Computed values

Compound; Symmetry; Theory; Result
barium strontium zirconium oxide BaSrZr2O6; Amm2, orthorhombic; MACE-MPA-0 (machine-learned potential); "conventional cell volume 302.5 Å³; number of formula units Z 2; volume per atom 15.13 Å³"
potassium lanthanum hafnium oxide KLaHf2O6; P4/mmm, tetragonal; mBEEF; "conventional cell volume 136.6 Å³; number of formula units Z 1"
Ir6Al19 intermetallic; C2/m, monoclinic; r²SCAN; conventional cell volume (100 atoms) 1584 Å³
thallium monofluoride-I; -; rev-vdW-DF2; conventional cell volume (Z = 2) 87.48 Å³
manganese iron telluride MnFeTe2; P-3m1, trigonal; PBEsol; conventional cell volume (Z = 1) 74.78 Å³
CoGeLi4O6; C2, monoclinic; r²SCAN+U; "conventional cell volume 196.6 Å³; number of atoms in the cell 24"
β-Zr; Im-3m; MACE-MPA-0 (machine-learned potential); "conventional cell volume 46.63 Å³; number of atoms in the cell 2"
bismuth thioiodide (BiSI); P4/mmm, tetragonal; r²SCAN+D4; "conventional cell volume 96.75 Å³; number of atoms in the cell 3"